Calculations on KCuHfS3 in Cmcm with GW (G0W0@r2SCAN) yield a Z factor at the valence band edge of 0.72 and a QP weight at the CBM of 0.77.
Calculations on Ba3Fe2Ta6O21 in C2/c with r2SCAN+U shifted to the HSE06 gap yield a direct optical absorption onset E_onset at 1 μm⁻¹ of 3.91 eV, a computed blueshift of the absorption onset from the bandgap of 0.19 eV, a direct optical absorption onset E_onset at 10 μm⁻¹ of 4.59 eV, an α_direct at λ = 589 nm of 0.00 per μm and a theoretical maximum power conversion efficiency of a 0.5 μm thick solar cell from direct absorption of 0.1 %.
With hybrid DFT (HSE06), we obtain for Rh2PdAuNi4Ge4 in I4mm ((001) plane strained biaxially by -0.8%) a computed band gap of 0.00 eV.
Calculations on Y11Mg9Ag4 in Cmmm with DFT (r2SCAN) yield an atomic volume of 26.4 A^3/atom.
With r2SCAN+rVV10, we obtain for ZnGeSe2 in P3m1 (at 300 K) a phonon thermal conductivity of 3.6 W/(m·K), a lattice thermal conductivity κ_pure of isotopically pure material of 3.7 W/(m·K), a lattice thermal conductivity κ_L for 100 nm grains of 2.4 W/(m·K), a lattice thermal diffusivity α_L of 2.1 mm²/s, an isochoric heat capacity Cv of 1.72 MJ/(m³ K) and a heat-capacity-weighted anharmonic phonon linewidth as a percentage of frequency of 2.1.
With r2SCAN+rVV10, we obtain for ordered ScSi0.5Ge0.5Te3 in R3 (remark: doubtful: it includes the strain energy of another functional's geometry) an E_f of -0.79 eV per atom.
With r2SCAN+D3(BJ), we obtain for WMo3S6Se2 in Imm2 (at 2 GPa) a computed lowest direct bandgap of 1.254 eV.
With DFT (r2SCAN), we obtain for Ta4Fe3 in P6/mmm a net magnetization of 0.69 μB per atom.
With DFT (r2SCAN), we obtain for calcium sulfate (CaSO4) in I41/a an energy offset between the first and second valence bands of 0.13 eV.
With optB86b-vdW, we obtain for Mn3Sn in P63/mmc an E_f of 0.09 eV per atom.
With DFT (PBEsol), we obtain for Sr3Zn4Al2 in C2/m an atomic volume of 24.0 A^3/atom.
With r2SCAN+rVV10 shifted to the HSE06 gap, we obtain for Tm2Te3 in Fddd a static refractive index n(0) of 2.91, an ε_∞ of 8.47, a refractive index n (λ = 589 nm) of 3.58, a long-wavelength birefringence of 0.009, a birefringence at 589 nm of 0.072 and a direct optical absorption onset E_onset at 1 μm⁻¹ of 2.08 eV.
Calculations on Sr2AmNbO6 in P21/c with DFT (r2SCAN) yield a m*_DOS (electrons) of 2.3 m_e, a N_C (300 K) of 8.9e+19 per cm³, a ΔE to next CB (same spin) of 0.00 eV, an energy separation to the opposite-spin conduction band minimum of 1.04 eV, a m_h* of 5.1 m_e and a valence band DOS mass of 3.3 m_e.
With DFT (r2SCAN), we obtain for ScAg4In in P6/mmm a wavelength of the dip in R(λ) of 530 nm and a R_min at the reflectivity dip of 38 %.
Calculations on SrLaIr4Ge4 in P4/mmm with DFT (r2SCAN) yield a shear elastic modulus of 79.7 GPa, an elastic modulus of 197 GPa, a Poisson's coefficient ν of 0.23, a density of 11.3 g/cm³, a bulk modulus of elasticity of 118 GPa and a universal anisotropy of 0.30.
Calculations on TlCo2Br6 in C2/c with r2SCAN+U+rVV10 yield a ⟨q_Bader⟩(Tl) of 0.89 e, a ⟨q_Bader⟩(Co) of 1.09 e and a ⟨q_Bader⟩(Br) of -0.51 e.